Calculated properties

| Formula | Space group | System | Method | Remark | Result |
|---|---|---|---|---|---|
| Cr2TiO8 | No. 15 | - | r2SCAN and r2SCAN+rVV10 | - | highest polar longitudinal optical phonon frequency 1104 cm^-1 |
| C12H16N6O6 | No. 14 | - | r2SCAN+rVV10 | - | hole effective mass at 9° from the c axis 2.3 m0; hole effective mass at 9° from the a* axis 10 m0 |
| HfSiO4 | I41/amd | N on O's site next to interstitial H | HSE06 | N_O–H_i(+6) may not be converged; the host may rearrange around N_O–H_i(+6) | net spin moment at charge +6 0 μ_B |
| Ta4MoFe | No. 123 | - | r2SCAN with spin-orbit coupling, self-consistent | - | self-consistent r2SCAN magnetocrystalline anisotropy constant K 1.65 MJ/m³; MAE per magnetic atom (r2SCAN, self-consistent) 1.007 meV |
| La3RuPt2Sn3 | No. 189 | - | r2SCAN | - | La-site Vzz -6.50 ×10²¹ V/m²; (Vxx − Vyy)/Vzz at the La site 0.96; magnitude of CQ(La) 32.4 MHz; highest ν_NQR(La) 6.24 MHz; (Vxx − Vyy)/Vzz at the Ru site 0.00 |
| Ga3Al2P2Sb3 | R3m | - | SevenNet-0 (machine-learned potential) | without LO-TO splitting | highest-frequency Γ mode without LO–TO splitting 402 cm^-1 |
| La5AgTe4 | No. 87 | - | r2SCAN | - | bulk elastic modulus 56 GPa |
| Ca2Ag4Zn3Al | No. 115 | - | r2SCAN | - | DOS at EF 0.46 per eV per atom |